Calculated properties

At the r2SCAN level, Na₃PaSn₂S₆ in C2/m shows an ω_max of 325 1/cm, an average phonon frequency of 151 1/cm, a Debye temperature from the mean lattice vibrational frequency of 290 K, a width of the widest forbidden frequency range between phonon bands of 9 1/cm, a phonon zero-point energy E_ZP of 28.1 meV atom⁻¹ and a mass-specific isochoric heat capacity at 298 K of 0.389 J/(g K).

According to HSE06, SrAl₂Y in Fm3̄m (remark: without LO-TO splitting) has a maximum zone-center phonon frequency (no LO-TO splitting) of 210 1/cm.

At the r2SCAN level, otavite (CdCO3) in R-3c shows an occupation n_4d per Cd atom of 10, a Cd 4d-band center vs. VBM (occupied states) of -6.37 eV, an occupation n_2p per C atom of 1.4, a C 2p-band center vs. VBM (occupied states) of -6.33 eV, an occupation n_2p per O atom of 4.9 and an O 2p-band center vs. VBM (occupied states) of -3.60 eV.

According to r2SCAN, SrMgGaAl2 in Imm2 has a perceptual lightness L* of 80, a CIELAB a* of 1, a b* of 3 and a CIELAB chroma of 3.

According to HSE06, ordered Cs₂Rb₀.₅K₀.₅Bi in P6̄2m has a calculated band gap E_g of 0.4 eV.

According to r2SCAN, hafnia in Pbca has an electron band mass of 1.60 m0.

At the r2SCAN+rVV10 level, RbMgAuS₂ in Cmme shows a conduction-band density-of-states effective mass of 0.45 m0, a N_c at 300 K of 7.6e+18 cm^-3, an energy separation to the next conduction band of 0.57 eV, a m_h of 0.57 m0, an effective hole mass for density of states calculations of 2.1 m0 and a N_V (300 K) of 7.5e+19 cm^-3.

At the r2SCAN+rVV10 shifted to the HSE06 gap level, CsNa₂BSeS₂ in Pmmn shows a refractive index at 589 nm for light polarized along a of 2.06, a n_b(589 nm) of 1.85 and a n (E ∥ c, λ = 589 nm) of 2.11.

At the HSE06 level, a sheet of MnSnSe4 in C2/m (2 layers) shows a maximum local spin moment of 3.768 μ_B.

At the r2SCAN level, Ti₂Nb₃Mo₄ in P3̄m1 shows a magnetization M of 0.0 μB/atom.

At the r2SCAN level, Nb₇Ir₆ in R3̄m shows an imaginary part of the dielectric constant due to interband transitions at 0.5 eV of 126, an imaginary part of the dielectric constant due to interband transitions at 0.75 eV of 73, an imaginary part of the dielectric constant due to interband transitions at 1 eV of 51, an imaginary part of the dielectric constant due to interband transitions at 1.25 eV of 41, an imaginary part of the dielectric constant due to interband transitions at 1.5 eV of 37 and an imaginary part of the dielectric constant due to interband transitions at 2 eV of 35.

At the r2SCAN level, K₃CaMg₂F₉ in P3̄m1 shows a Bader partial charge averaged over K sites of 0.89 e, a Bader partial charge averaged over Ca sites of 1.65 e, a Bader partial charge averaged over Mg sites of 1.79 e and a Bader partial charge averaged over F sites of -0.88 e.

According to r2SCAN+rVV10, La₂YSnN in P4/mmm (remark: metallic, and in good metals electrons carry most of the heat) has a Pugh's ductility index (B/G) of 1.75, a longitudinal wave speed c_L of 4.66 km s⁻¹, a transverse sound velocity of 2.65 km s⁻¹, an average speed of sound of 2.95 km s⁻¹, a Debye temp. of 301 K and a minimum phonon thermal conductivity of 0.65 W/(m·K).

At the SG4 level, a neutral Pt-on-W antisite in WPt₆In in P4/mmm (vs. pure elements, 32 atoms/cell) (remark: doubtful: it includes the strain energy of another functional's geometry) shows an E_form of 0.3 eV.

According to DD-RSH-CAM, an O interstitial in β-dicalcium silicate (remark: further charges may be stable) has an ε(0/2-) − E_v of 4.48 eV and an E_c − ε(0/2-) of 4.07 eV.

At the perturbation theory (r2SCAN+U) level, Cu₂MoO₄ in C2/c (temperature: 900, bands: hse06, carriers: electrons, doping: 19) shows an ε_∞ used in AMSET of 7.6.